DFT results

CuO3Pb [Cc] by r2SCAN => volume of the conventional unit cell 241.4 Å³, number of formula units Z 4, volume per atom 12.07 Å³